Computed values

formula; space group; functional; result
ZnMn2(PO4)2·H2O; P21/c; r²SCAN+U; "EFG V_zz (Zn) 5.31 ×10²¹ V/m²; η_Q(Zn) 0.97; magnitude of C_Q(Zn) 15.7 MHz; max. NQR freq. (Zn) 4.16 MHz"
TiAl2Si; I4/mmm; r²SCAN; "EFG V_zz (Ti) -3.53 ×10²¹ V/m²; η_Q(Ti) 0.00; magnitude of C_Q(Ti) 21.1 MHz; max. NQR freq. (Ti) 4.52 MHz; EFG V_zz (Al) 0.31 ×10²¹ V/m²; η_Q(Al) 0.00"
ThRh2Ge2; I4/mmm; r²SCAN; "EFG V_zz (Ge) 5.43 ×10²¹ V/m²; η_Q(Ge) 0.00; magnitude of C_Q(Ge) 25.7 MHz; max. NQR freq. (Ge) 4.29 MHz"
Ba3Al2Se6; C2/c; r²SCAN+rVV10; "EFG V_zz (Al) 1.52 ×10²¹ V/m²; η_Q(Al) 0.95; magnitude of C_Q(Al) 5.40 MHz; max. NQR freq. (Al) 1.44 MHz"
RbCuC2; P42/mmc; r²SCAN; "EFG V_zz (Rb) -1.03 ×10²¹ V/m²; η_Q(Rb) 0.00; magnitude of C_Q(Rb) 3.33 MHz; max. NQR freq. (Rb) 1.67 MHz; EFG V_zz (Cu) -18.9 ×10²¹ V/m²; η_Q(Cu) 0.07"
CaMnRh; P4/nmm; r²SCAN; "EFG V_zz (Ca) -0.83 ×10²¹ V/m²; η_Q(Ca) 0.93; magnitude of C_Q(Ca) 0.816 MHz; max. NQR freq. (Ca) 0.159 MHz; EFG V_zz (Mn) -0.49 ×10²¹ V/m²; η_Q(Mn) 0.66"
HfZrNiP; P21/m; r²SCAN; "EFG V_zz (Hf) 5.96 ×10²¹ V/m²; η_Q(Hf) 0.71; magnitude of C_Q(Hf) 486 MHz; max. NQR freq. (Hf) 98.4 MHz; EFG V_zz (Zr) -3.20 ×10²¹ V/m²; η_Q(Zr) 0.52"
Fr2BaP2O6; R-3m; r²SCAN; "EFG V_zz (Fr) 19.6 ×10²¹ V/m²; η_Q(Fr) 0.00; EFG V_zz (Ba) 6.57 ×10²¹ V/m²; η_Q(Ba) 0.00; magnitude of C_Q(Ba) 37.5 MHz; max. NQR freq. (Ba) 18.7 MHz"
MgRhAg2; P4/mmm; r²SCAN; "EFG V_zz (Mg) 1.24 ×10²¹ V/m²; η_Q(Mg) 0.00; magnitude of C_Q(Mg) 5.97 MHz; max. NQR freq. (Mg) 1.79 MHz; EFG V_zz (Rh) -4.54 ×10²¹ V/m²; η_Q(Rh) 0.00"
SrRhPdGe2; I-4m2; r²SCAN; "EFG V_zz (Sr) -2.91 ×10²¹ V/m²; η_Q(Sr) 0.00; magnitude of C_Q(Sr) 21.4 MHz; max. NQR freq. (Sr) 3.57 MHz; EFG V_zz (Rh) -3.87 ×10²¹ V/m²; η_Q(Rh) 0.00"
La2CuGe2; C2/m; r²SCAN; "EFG V_zz (Cu) 6.24 ×10²¹ V/m²; magnitude of C_Q(Cu) 33.2 MHz; max. NQR freq. (Cu) 16.7 MHz"
SrPtGa3; I4mm; r²SCAN; "EFG V_zz (Sr) 4.18 ×10²¹ V/m²; η_Q(Sr) 0.00; magnitude of C_Q(Sr) 30.8 MHz; max. NQR freq. (Sr) 5.13 MHz"